Computed values

1. P-6m2 TaN(11-20) on P63/mmc ScAl3C3(0001): r²SCAN+rVV10 (remark: this method failed a lab check: work of separation) work of separation 2.96 J/m²
2. KHPO$_{3}$F [No. 4]: DFT-r2SCAN shear modulus 9.6 GPa, Young's modulus 25.1 GPa, Poisson ratio 0.31, density 2.37 g/cm³, hydrostatic bulk modulus 21.0 GPa, universal anisotropy index 0.79
3. RhSc$_{4}$Te [No. 62]: r²SCAN+rVV10, with independent particles film's extinction coefficient k at 193 nm 2.12, film's refractive index n at 193 nm 1.41
4. ZnNb$_{2}$ [No. 129]: DFT-r2SCAN resistivity times mean free path, ρλ (along c) 16.87 10⁻¹⁶ Ω m²